PBEsol gives Heusler ScPd2Al (Fm-3m) a frequency of the lowest Γ-point optical mode (negative values denote imaginary frequencies) of 101.0 cm⁻¹, an average linear thermal expansion coefficient at 300 K of 13.18 ppm/K, a Grüneisen coefficient at a temperature of 300 K of 2.286, a Cp (300 K) of 97.72 J/(mol K) and an entropy at 298.15 K of 140.12 J/(mol K). PBEsol predicts that ordered Hg0.5Zn0.5S (P3m1) has a frequency of the lowest Γ-point optical mode (negative values denote imaginary frequencies) of 36.91 cm⁻¹, an average linear thermal expansion coefficient at 300 K of 4.278 ppm/K, a basal-plane linear expansion coefficient α⊥ at 300 K of 5.401 ppm/K, an αc at 300 K of 2.030 ppm/K, a Grüneisen coefficient at a temperature of 300 K of 0.487 and a Cp (300 K) of 46.22 J/(mol K). a learned potential, harmonic, at constant volume, on a structure that the potential relaxed and DFT didn't predicts that CaLu2Ag2S5 (C2/m) has a harmonic heat capacity at 298 K by a learned potential of 233 J/(mol K). In experiments on InN (P63mc), the heat capacity is 9.96 cal/(mol K) (298.15 K) and the standard entropy is 10.4 cal/(mol K) (298.15 K). In experiments on InN (wurtzite, P63mc), the linear thermal expansion coefficient is 3.8 10⁻⁶/K (298 K). PBEsol predicts that InN (Cmc2_1) has an average linear thermal expansion coefficient at 300 K of 3.644 ppm/K, a Grüneisen coefficient at a temperature of 300 K of 0.703, a Cp (300 K) of 39.32 J/(mol K) and an entropy at 298.15 K of 46.02 J/(mol K). In the lab, KI (Fm-3m) at ambient pressure shows a heat capacity of 52.9 J/(mol K) (298 K) and a standard entropy of 104.35 J/(mol K) (298 K). PBEsol gives KI (Fm-3m) (at 1 GPa) a Cp (300 K) of 51.00 J/(mol K) and an entropy at 298.15 K of 101.56 J/(mol K). PBEsol predicts that KBiS2 (R-3m) has a frequency of the lowest Γ-point optical mode (negative values denote imaginary frequencies) of 72.14 cm⁻¹, an average linear thermal expansion coefficient at 300 K of 18.84 ppm/K, a basal-plane linear expansion coefficient α⊥ at 300 K of 17.97 ppm/K, an αc at 300 K of 20.57 ppm/K, a Grüneisen coefficient at a temperature of 300 K of 1.592 and a Cp (300 K) of 97.96 J/(mol K). PBEsol gives In2AlAs3 (P3m1) an entropy at 298.15 K of 212.88 J/(mol K). a learned potential, harmonic, on a structure that the potential relaxed and DFT didn't gives BaPt2Al2 (I4/mmm) an edge ratio ν_high/ν_low of the lowest-lying vibrational band gap predicted by an ML potential (1 for a gapless spectrum) of 1.89, an EZP (ML potential) of 29.9 meV/atom and a vibrational entropy at 298 K from a machine-learning potential of 185.5 J/(mol K). PET-OMAD-S (machine-learned potential) gives NiAs-type TiAs (P6_3/mmc) an entropy at 298.15 K of 57.58 J/(mol K). PET-OMAD-S (machine-learned potential) gives Li8Te3S (Pm-3m) an average linear thermal expansion coefficient at 300 K of 25.98 ppm/K, a Grüneisen coefficient at a temperature of 300 K of 1.202, a Cp (300 K) of 274.2 J/(mol K) and an entropy at 298.15 K of 339.1 J/(mol K). Experimentally, CdF2 (Fm-3m) has a linear thermal expansion coefficient of 22 10⁻⁶/K (fluorite, single crystal, 295 K), a Grüneisen parameter of 2.45, a heat capacity of 66.9 J/(mol K) (298.15 K) and a standard entropy of 77.4 J/(mol K) (single crystal, 298 K). PBEsol gives fluorite CdF2 (Fm-3m) an average linear thermal expansion coefficient at 300 K of 17.45 ppm/K, a Grüneisen coefficient at a temperature of 300 K of 2.025, a Cp (300 K) of 69.36 J/(mol K) and an entropy at 298.15 K of 82.74 J/(mol K). r2SCAN+rVV10, harmonic, at constant volume predicts that SbO2F (Pnma) has a constant-volume heat capacity at 298 K (r2SCAN, harmonic approximation) of 73.6 J/(mol K).